Simulation summary

Crystal & Space group & Case & Functional & Calculated bandgap energy [eV] \\
\hline
HfPdAgSi2 & I-4m2 & on the lattice of HfPdCuSi2 & DFT-PBEsol & 0.00 \\
Au5Pt3 & P2/m & - & DFT-r2SCAN & 0.00 \\
ZnCu2SiSe2Te2 & Fmm2 & -1% strain applied along the [001] axis & HISS & 1.36 \\
C13H14OS & P-1 & - & DFT-HSE06 & 2.88 \\